Calculated properties

| compound | symmetry | functional | bulk modulus [GPa] | observed |
|---|---|---|---|---|
| cubic HfAuGa | F-43m | PET-OMAD-S (machine-learned potential) | 134 | - |
| monoclinic K4(CO3)2·3H2O | C2/c | r2SCAN+rVV10 | 38 | - |
| rhombohedral FeAl | R-3m | DFT-r2SCAN | 134 | FeAl (B2, Pm-3m): bulk modulus 152 GPa |
| orthorhombic Sr2MgAs2 | Ibam | r2SCAN+rVV10 | 46 | - |
| Ba8Bi5As | I-4 | r2SCAN+rVV10 | 29 | - |
| Ba5SrZn6 | Cmmm | DFT-r2SCAN | 24 | - |
| orthorhombic In3GaSn2 | Cmmm | DFT-r2SCAN | 43 | - |
| rhombohedral CeMg2Ni9 | R-3m | DFT-r2SCAN | 148 | - |
| orthorhombic BaPtGe2 | Cmcm | DFT-r2SCAN | 76 | - |
| monoclinic BaSr2Au2 | P2_1/m | DFT-r2SCAN | 28 | - |
| orthorhombic GdAlWO6 | Pna2_1 | DFT-r2SCAN | 189 | - |
| CuGePTe | R3m | DFT-PBEsol | 68 | - |